zirconium strontium oxide glass (Sr/(Zr+Sr) = 0.05) | r2SCAN+rVV10 (remark: a learned potential made the glass) | density: 5.50 g/cm³
K₃Zn₇TlSn₆Sb₁₀ (R3c) | HSE06 | net magnetic moment: 0.00 μB/atom
delta′-SrSiO3 (P21/c), interstitial Si | r2SCAN with HSE06 band edges | unpaired electrons (charge +4): 0.00 | unpaired electrons (charge +2): 0.00 | unpaired electrons (charge +1): 1 | unpaired electrons (charge 0): 0.00 | unpaired electrons (charge -1): 1 | unpaired electrons (charge -2): 0.00
Rh₂PtZn₈ (Immm) | r2SCAN | width of hyperbolic range: 0.00 eV | mean interband ε2 from 800 to 2500 nm: 37
Ta3Ga (I-4) | r2SCAN | permittivity at 633 nm (ε1): 2.3 | permittivity at 633 nm (ε2): 24
Ca3BAsO3 (P63/mmc) | LDA (remark: doubtful) | hole mass (harmonic mean over directions): 0.725 m_e
MnV(P₂O₇)₂ (P1) | r2SCAN+U | nearest neighbours (P–O): 1.47 Å | nearest neighbours (V–O): 1.84 Å | nearest neighbours (Mn–O): 1.92 Å
LiCr₅S₈ (Cm) | r2SCAN | Neel temperature: 124 K | mean field temperature: 239 K | Curie Weiss temperature: 37 K | magnon bandwidth: 62 meV | fastest magnon speed: 3.7 km/s
YWB₃ (P2₁/m) | r2SCAN | field gradient Vzz (Y): 4.47 ×10²¹ V/m² | field gradient's asymmetry (Y): 0.27 | field gradient Vzz (W): -10.6 ×10²¹ V/m² | field gradient's asymmetry (W): 0.55
Rb₂NaMoF₆ (Fm-3m) | r2SCAN+U | vibrational free energy (50 K): 39 meV/atom | vibrational free energy (100 K): 35 meV/atom | vibrational free energy (200 K): 16 meV/atom | vibrational free energy (298 K): -12 meV/atom | vibrational free energy (600 K): -140 meV/atom | vibrational free energy (1000 K): -368 meV/atom
CaLaAl₃O₇ (P2₁) | HSE06 | calculated least direct gap: 6.17 eV | calculated band gap with spin-orbit coupling: 6.00 eV
CsAsF₆ (cesium hexafluoroarsenate) (R-3) | r2SCAN | nearest neighbours (As–F): 1.74 Å | nearest neighbours (Cs–F): 3.13 Å
ZrPd₂O₆ (P-31m) | PBEsol+DMFT | largest lasting moment of a d shell in the paramagnet: 0.000 μB | largest instantaneous moment of a d shell: 1.100 μB
SrGeRuO₆ (P-31c) | r2SCAN shifted to the HSE06 gap | refractive index at long wavelengths: 2.38 | electronic permittivity: 5.66 | refractive index at 589 nm: 2.43 | birefringence at long wavelengths: 0.341 | birefringence at 589 nm: 0.548 | onset of direct absorption at 1 per μm: 1.73 eV
Sr6RhPt2 (P-31m) | r2SCAN | permittivity at 633 nm (ε1): -2.9 | permittivity at 633 nm (ε2): 8.7
Y4Al2O9 (P21/c), interstitial H | DD-RSH-CAM | transition level above valence band (+1/-1): 5.16 eV | transition level below conduction band (+1/-1): 2.59 eV
ZrTi2Ru (Immm) | r2SCAN | volume: 17.2 Å³/atom
HgTl2S (R3m) | HSE06 | calculated band gap: 0.00 eV
NaSbSe₂ (C2/c) | r2SCAN+rVV10 | distance to the next valence band: 0.69 eV
LaRh₅P₃ (Cmcm) | r2SCAN | resistivity times mean free path along worst axis: 73.7 ×10⁻¹⁶ Ω m²
Ti₆CoN (P-1) | r2SCAN | field gradient Vzz (Co): 5.28 ×10²¹ V/m² | field gradient's asymmetry (Co): 0.29 | quadrupole coupling size (Co): 53.6 MHz | highest NQR line (Co): 11.4 MHz | field gradient Vzz (N): -1.13 ×10²¹ V/m² | field gradient's asymmetry (N): 0.87
K₃Tl₂InO₆ (C2/m) | r2SCAN with spin–orbit coupling | valence spin splitting: 0.00 meV | valence spin splitting coefficient α: 0.00 eV Å | conduction spin splitting: 0.00 meV | conduction spin splitting coefficient α: 0.00 eV Å
La₃GaSn₆ (Cmmm) | r2SCAN | reflectance (450 nm): 55 % | reflectance (550 nm): 56 % | reflectance (633 nm): 60 % | reflectance (650 nm): 60 %
Pb₃Zn₃Te₄Se₂ (P1) | HSE06 (remark: doubtful: it includes the strain energy of another functional's geometry) | energy of mixing from PbZnSe2 and PbZnTe2 in the R3m structure: 3.883 meV/atom
NaSn₂(PO₄)₃ (R-3c), interstitial hydrogen | r2SCAN with HSE06 band edges | transition level above valence band (+1/-1): 3.95 eV | transition level below conduction band (+1/-1): 1.41 eV
La₄SiSbN (Cmcm), Mössbauer signal from 121Sb nuclei | r2SCAN+rVV10 | isomer shift against InSb (Sb): 1.45 mm/s | quadrupole coupling (Sb): -2.26 mm/s | field gradient Vzz (Sb): 5.15 ×10²¹ V/m² | field gradient's asymmetry (Sb): 0.48
P-3m1 Ag2F(10-10) on F-43m ZnSe(110) | r2SCAN+rVV10 | shortest distance across: 1.99 Å | interface dipole: -0.351 eV
Li₆MnS₄ (P4₂/nmc) | r2SCAN | Curie Weiss temperature: -10 K
InP (indium phosphide), indium vacancy | HSE06 (remark: v_In(0) can rearrange into a lower defect; the host may rearrange around v_In(0); v_In can rearrange into a lower defect; shallow levels aren't counted) | highest stable charge: 0 e
Ag₉Zn₂Al (P4/mmm) | r2SCAN | absorption of a small sphere in water (400 to 700 nm): 27 μm²/μm³ | absorption of a small sphere in water (700 to 1350 nm): 0.94 μm²/μm³
Cu₂MgSiTeSe₃ (Cm) | strained cells' levels (r2SCAN, without spin-orbit coupling) | holes' deformation potential: 1.3 eV
PbHg₃Te₄ (P-43m) | PET-MAD-S 1.6 (machine-learned potential) | lowest optical phonon at the zone centre (negative if imaginary): 20.51 cm⁻¹